YbFe2O4 in R-3m / PBE+U / magnetic moment: 0.45 μB/formula unit
NaMn3O6H2 in C2/m / r²SCAN / magnetic moment: 0.00 μB/formula unit
Co3Ni2 in C2/m / LDA (VWN) (remark: another spin order may be lower) / magnetic moment: 6.07 μB/formula unit
URuGa5 in P4/mmm / HSEsol (remark: not the ground state) / magnetic moment: 2.18 μB/formula unit
CaTlBi in F-43m / r²SCAN / magnetic moment: 0.00 μB/formula unit
Li2Mg10N3F13 in I4/mmm / r2SCAN+rVV10 / magnetic moment: 0.00 μB/formula unit
K2MnBr5 in Cmcm / r2SCAN+rVV10 / magnetic moment: 0.00 μB/formula unit
DyZr3N2 in C2/c / r²SCAN (remark: 4f moments left out) / magnetic moment: 0.00 μB/formula unit
Nb2MnC2 in P4/mbm / PBE (remark: another spin order may be lower) / magnetic moment: 1.51 μB/formula unit
GdC in Fm-3m / PBEsol (remark: another spin order may be lower) / magnetic moment: 6.88 μB/formula unit
Sr2MnFe2O6 in C2/m / PBE+U (remark: another spin order may be lower) / magnetic moment: 13.00 μB/formula unit
LiMn4Ge3Te8 in P4mm / r²SCAN / magnetic moment: 0.00 μB/formula unit
CuFeCoSnGe in Pmma / PBEsol (remark: another spin order may be lower) / magnetic moment: 1.27 μB/formula unit
Li4MgZr3N6 in P3 / r²SCAN / magnetic moment: 0.00 μB/formula unit
Ca3TlN in Pm-3m / r²SCAN / magnetic moment: 0.00 μB/formula unit
BaLa2Cl8 in C2/m / r²SCAN / magnetic moment: 0.00 μB/formula unit
ScTiCu4 in F-43m / r²SCAN / magnetic moment: 0.00 μB/formula unit
SbB2CO6 in P1 / r2SCAN+rVV10 / magnetic moment: 0.04 μB/formula unit
TiMnFePt in F-43m / rVV10 (remark: another spin order may be lower) / magnetic moment: 4.95 μB/formula unit
anti-K2NiF4-type K4OBr2 / r²SCAN / magnetic moment: 0.00 μB/formula unit
TiScBr6 in R-3 / r2SCAN+SOC (remark: another spin order may be lower) / magnetic moment: 1.00 μB/formula unit
BaPbSb2 in P4/mmm / optB86b-vdW / magnetic moment: 0.00 μB/formula unit
LaAgAu in Imm2 / r²SCAN / magnetic moment: 0.00 μB/formula unit
Ti2Pt2InAl in P-6m2 / r²SCAN / magnetic moment: 0.00 μB/formula unit